{"compound": "monoclinic TiPd3Zn", "space_group": "C2/c", "method": "r2SCAN", "remark": "metallic, and in good metals electrons carry most of the heat", "bulk modulus divided by modulus of rigidity": 3.30, "longitudinal wave velocity [km s⁻¹]": 4.97, "transverse sound velocity [km s⁻¹]": 2.31, "average sound velocity [km s⁻¹]": 2.60, "Debye temperature θD [K]": 316, "κL,min [W m-1 K-1]": 0.89}
{"compound": "orthorhombic Sr2Ir5Si4", "space_group": "Fmmm", "method": "r2SCAN", "remark": "metallic, and in good metals electrons carry most of the heat", "bulk modulus divided by modulus of rigidity": 2.05, "longitudinal wave velocity [km s⁻¹]": 4.82, "transverse sound velocity [km s⁻¹]": 2.62, "average sound velocity [km s⁻¹]": 2.92, "Debye temperature θD [K]": 332, "κL,min [W m-1 K-1]": 0.81}
{"compound": "tetragonal MgZrPt2Sb2", "space_group": "I-42d", "method": "r2SCAN", "bulk modulus divided by modulus of rigidity": 2.14, "longitudinal wave velocity [km s⁻¹]": 4.52, "transverse sound velocity [km s⁻¹]": 2.42, "average sound velocity [km s⁻¹]": 2.70, "Debye temperature θD [K]": 290, "κL,min [W m-1 K-1]": 0.68}
{"compound": "NaIn3S5", "space_group": "Pbam", "method": "r2SCAN", "bulk modulus divided by modulus of rigidity": 2.08, "longitudinal wave velocity [km s⁻¹]": 4.56, "transverse sound velocity [km s⁻¹]": 2.47, "average sound velocity [km s⁻¹]": 2.76, "Debye temperature θD [K]": 295, "κL,min [W m-1 K-1]": 0.68}
{"compound": "tetragonal La2Rh3InGe4", "space_group": "P-4m2", "method": "r2SCAN", "remark": "metallic, and in good metals electrons carry most of the heat", "bulk modulus divided by modulus of rigidity": 3.22, "longitudinal wave velocity [km s⁻¹]": 4.50, "transverse sound velocity [km s⁻¹]": 2.11, "average sound velocity [km s⁻¹]": 2.37, "Debye temperature θD [K]": 262, "κL,min [W m-1 K-1]": 0.66}
{"compound": "hexagonal Ti2CoAl3", "space_group": "P6_3/mmc", "method": "r2SCAN", "remark": "metallic, and in good metals electrons carry most of the heat", "bulk modulus divided by modulus of rigidity": 1.35, "longitudinal wave velocity [km s⁻¹]": 7.80, "transverse sound velocity [km s⁻¹]": 4.76, "average sound velocity [km s⁻¹]": 5.26, "Debye temperature θD [K]": 638, "κL,min [W m-1 K-1]": 1.6}
{"compound": "YAM (Y4Al2O9)", "method": "r2SCAN", "bulk modulus divided by modulus of rigidity": 1.76, "longitudinal wave velocity [km s⁻¹]": 7.08, "transverse sound velocity [km s⁻¹]": 4.02, "average sound velocity [km s⁻¹]": 4.47, "Debye temperature θD [K]": 559, "κL,min [W m-1 K-1]": 1.5}
{"compound": "Rb2USi4O12", "space_group": "P-1", "method": "r2SCAN", "bulk modulus divided by modulus of rigidity": 1.59, "longitudinal wave velocity [km s⁻¹]": 4.00, "transverse sound velocity [km s⁻¹]": 2.34, "average sound velocity [km s⁻¹]": 2.60, "Debye temperature θD [K]": 309, "κL,min [W m-1 K-1]": 0.77}
{"compound": "wurtz-kesterite Ag2ZnSiS4", "method": "r2SCAN", "bulk modulus divided by modulus of rigidity": 3.28, "longitudinal wave velocity [km s⁻¹]": 4.65, "transverse sound velocity [km s⁻¹]": 2.17, "average sound velocity [km s⁻¹]": 2.44, "Debye temperature θD [K]": 264, "κL,min [W m-1 K-1]": 0.66}
{"compound": "MnPt2Zn", "space_group": "I4/mmm", "method": "r2SCAN", "remark": "metallic, and in good metals electrons carry most of the heat", "bulk modulus divided by modulus of rigidity": 2.54, "longitudinal wave velocity [km s⁻¹]": 4.40, "transverse sound velocity [km s⁻¹]": 2.24, "average sound velocity [km s⁻¹]": 2.51, "Debye temperature θD [K]": 307, "κL,min [W m-1 K-1]": 0.83}
{"compound": "tetragonal BaLa2MnS5", "space_group": "I4/mcm", "method": "r2SCAN", "bulk modulus divided by modulus of rigidity": 1.87, "longitudinal wave velocity [km s⁻¹]": 4.64, "transverse sound velocity [km s⁻¹]": 2.60, "average sound velocity [km s⁻¹]": 2.89, "Debye temperature θD [K]": 295, "κL,min [W m-1 K-1]": 0.65}
{"compound": "Y2Ni3Zn", "space_group": "P63/mmc", "method": "r2SCAN", "remark": "metallic, and in good metals electrons carry most of the heat", "bulk modulus divided by modulus of rigidity": 2.37, "longitudinal wave velocity [km s⁻¹]": 4.89, "transverse sound velocity [km s⁻¹]": 2.54, "average sound velocity [km s⁻¹]": 2.84, "Debye temperature θD [K]": 336, "κL,min [W m-1 K-1]": 0.88}
{"compound": "Sn5PSe4", "space_group": "I4/mmm", "method": "r2SCAN+rVV10", "remark": "metallic, and in good metals electrons carry most of the heat", "bulk modulus divided by modulus of rigidity": 2.15, "longitudinal wave velocity [km s⁻¹]": 3.79, "transverse sound velocity [km s⁻¹]": 2.03, "average sound velocity [km s⁻¹]": 2.27, "Debye temperature θD [K]": 229, "κL,min [W m-1 K-1]": 0.50}
{"compound": "cubic NbCo4Cu", "space_group": "F-43m", "method": "r2SCAN", "remark": "metallic, and in good metals electrons carry most of the heat", "bulk modulus divided by modulus of rigidity": 3.17, "longitudinal wave velocity [km s⁻¹]": 5.50, "transverse sound velocity [km s⁻¹]": 2.59, "average sound velocity [km s⁻¹]": 2.92, "Debye temperature θD [K]": 378, "κL,min [W m-1 K-1]": 1.1}
{"compound": "Ta3VRu", "space_group": "C2/m", "method": "r2SCAN", "remark": "metallic, and in good metals electrons carry most of the heat", "bulk modulus divided by modulus of rigidity": 2.62, "longitudinal wave velocity [km s⁻¹]": 4.85, "transverse sound velocity [km s⁻¹]": 2.44, "average sound velocity [km s⁻¹]": 2.74, "Debye temperature θD [K]": 323, "κL,min [W m-1 K-1]": 0.85}
{"compound": "orthorhombic Pd3Ge", "space_group": "Cmcm", "method": "r2SCAN", "remark": "metallic, and in good metals electrons carry most of the heat", "bulk modulus divided by modulus of rigidity": 4.05, "longitudinal wave velocity [km s⁻¹]": 4.45, "transverse sound velocity [km s⁻¹]": 1.92, "average sound velocity [km s⁻¹]": 2.17, "Debye temperature θD [K]": 262, "κL,min [W m-1 K-1]": 0.76}
{"compound": "cubic Ti6Sn2N", "space_group": "Fm-3m", "method": "r2SCAN", "remark": "metallic, and in good metals electrons carry most of the heat", "bulk modulus divided by modulus of rigidity": 3.55, "longitudinal wave velocity [km s⁻¹]": 5.53, "transverse sound velocity [km s⁻¹]": 2.50, "average sound velocity [km s⁻¹]": 2.82, "Debye temperature θD [K]": 333, "κL,min [W m-1 K-1]": 0.92}
{"compound": "Zn2Mn3O8", "space_group": "C2/m", "method": "r2SCAN+U", "bulk modulus divided by modulus of rigidity": 3.02, "longitudinal wave velocity [km s⁻¹]": 6.67, "transverse sound velocity [km s⁻¹]": 3.20, "average sound velocity [km s⁻¹]": 3.60, "Debye temperature θD [K]": 493, "κL,min [W m-1 K-1]": 1.5}
{"compound": "rhombohedral Ti3Rh4In", "space_group": "R-3m", "method": "r2SCAN", "remark": "metallic, and in good metals electrons carry most of the heat", "bulk modulus divided by modulus of rigidity": 4.65, "longitudinal wave velocity [km s⁻¹]": 5.03, "transverse sound velocity [km s⁻¹]": 2.05, "average sound velocity [km s⁻¹]": 2.33, "Debye temperature θD [K]": 278, "κL,min [W m-1 K-1]": 0.82}
{"compound": "YAuAl", "space_group": "Pnma", "method": "r2SCAN", "remark": "metallic, and in good metals electrons carry most of the heat", "bulk modulus divided by modulus of rigidity": 2.00, "longitudinal wave velocity [km s⁻¹]": 4.50, "transverse sound velocity [km s⁻¹]": 2.47, "average sound velocity [km s⁻¹]": 2.75, "Debye temperature θD [K]": 298, "κL,min [W m-1 K-1]": 0.70}
{"compound": "orthorhombic Hf5Pd9P7", "space_group": "Amm2", "method": "r2SCAN", "remark": "metallic, and in good metals electrons carry most of the heat", "bulk modulus divided by modulus of rigidity": 2.96, "longitudinal wave velocity [km s⁻¹]": 4.70, "transverse sound velocity [km s⁻¹]": 2.27, "average sound velocity [km s⁻¹]": 2.55, "Debye temperature θD [K]": 304, "κL,min [W m-1 K-1]": 0.83}
{"compound": "tetragonal MnFe4SiB2", "space_group": "I4/mcm", "method": "r2SCAN", "remark": "metallic, and in good metals electrons carry most of the heat", "bulk modulus divided by modulus of rigidity": 1.62, "longitudinal wave velocity [km s⁻¹]": 7.39, "transverse sound velocity [km s⁻¹]": 4.30, "average sound velocity [km s⁻¹]": 4.77, "Debye temperature θD [K]": 662, "κL,min [W m-1 K-1]": 1.9}
{"compound": "trigonal Y2RuZn6", "space_group": "P-3m1", "method": "r2SCAN", "remark": "metallic, and in good metals electrons carry most of the heat", "bulk modulus divided by modulus of rigidity": 4.17, "longitudinal wave velocity [km s⁻¹]": 4.20, "transverse sound velocity [km s⁻¹]": 1.79, "average sound velocity [km s⁻¹]": 2.02, "Debye temperature θD [K]": 233, "κL,min [W m-1 K-1]": 0.65}
{"compound": "Au3InAl", "space_group": "P21/m", "method": "r2SCAN", "remark": "metallic, and in good metals electrons carry most of the heat", "bulk modulus divided by modulus of rigidity": 5.14, "longitudinal wave velocity [km s⁻¹]": 2.95, "transverse sound velocity [km s⁻¹]": 1.16, "average sound velocity [km s⁻¹]": 1.31, "Debye temperature θD [K]": 147, "κL,min [W m-1 K-1]": 0.41}
{"compound": "orthorhombic FeNiPt", "space_group": "Amm2", "method": "r2SCAN", "remark": "metallic, and in good metals electrons carry most of the heat", "bulk modulus divided by modulus of rigidity": 2.70, "longitudinal wave velocity [km s⁻¹]": 4.87, "transverse sound velocity [km s⁻¹]": 2.43, "average sound velocity [km s⁻¹]": 2.72, "Debye temperature θD [K]": 346, "κL,min [W m-1 K-1]": 0.99}
{"compound": "orthorhombic MoP2O8", "space_group": "P2_12_12", "method": "r2SCAN+rVV10", "bulk modulus divided by modulus of rigidity": 1.81, "longitudinal wave velocity [km s⁻¹]": 5.12, "transverse sound velocity [km s⁻¹]": 2.89, "average sound velocity [km s⁻¹]": 3.21, "Debye temperature θD [K]": 414, "κL,min [W m-1 K-1]": 1.1}
{"compound": "rhombohedral Sc3Ru4Sn", "space_group": "R-3m", "method": "r2SCAN", "remark": "metallic, and in good metals electrons carry most of the heat", "bulk modulus divided by modulus of rigidity": 2.28, "longitudinal wave velocity [km s⁻¹]": 5.60, "transverse sound velocity [km s⁻¹]": 2.94, "average sound velocity [km s⁻¹]": 3.29, "Debye temperature θD [K]": 387, "κL,min [W m-1 K-1]": 1.0}
{"compound": "tetragonal SrIrGe2Si", "space_group": "I4mm", "method": "r2SCAN", "remark": "metallic, and in good metals electrons carry most of the heat", "bulk modulus divided by modulus of rigidity": 1.95, "longitudinal wave velocity [km s⁻¹]": 4.63, "transverse sound velocity [km s⁻¹]": 2.56, "average sound velocity [km s⁻¹]": 2.85, "Debye temperature θD [K]": 315, "κL,min [W m-1 K-1]": 0.75}
{"compound": "monoclinic ZrAgAu", "space_group": "P2_1/m", "method": "r2SCAN", "remark": "metallic, and in good metals electrons carry most of the heat", "bulk modulus divided by modulus of rigidity": 4.09, "longitudinal wave velocity [km s⁻¹]": 3.92, "transverse sound velocity [km s⁻¹]": 1.68, "average sound velocity [km s⁻¹]": 1.90, "Debye temperature θD [K]": 213, "κL,min [W m-1 K-1]": 0.58}
{"compound": "rhombohedral EuAg4Sb2", "space_group": "R-3m", "method": "r2SCAN", "remark": "metallic, and in good metals electrons carry most of the heat", "bulk modulus divided by modulus of rigidity": 3.74, "longitudinal wave velocity [km s⁻¹]": 3.06, "transverse sound velocity [km s⁻¹]": 1.36, "average sound velocity [km s⁻¹]": 1.53, "Debye temperature θD [K]": 161, "κL,min [W m-1 K-1]": 0.40}
{"compound": "tetragonal V4MnIr5", "space_group": "P4/mmm", "method": "r2SCAN", "remark": "metallic, and in good metals electrons carry most of the heat", "bulk modulus divided by modulus of rigidity": 2.16, "longitudinal wave velocity [km s⁻¹]": 5.39, "transverse sound velocity [km s⁻¹]": 2.89, "average sound velocity [km s⁻¹]": 3.22, "Debye temperature θD [K]": 401, "κL,min [W m-1 K-1]": 1.1}
{"compound": "HgSnAs2", "space_group": "I-42d", "method": "r2SCAN+rVV10", "bulk modulus divided by modulus of rigidity": 2.30, "longitudinal wave velocity [km s⁻¹]": 3.64, "transverse sound velocity [km s⁻¹]": 1.91, "average sound velocity [km s⁻¹]": 2.13, "Debye temperature θD [K]": 209, "κL,min [W m-1 K-1]": 0.45}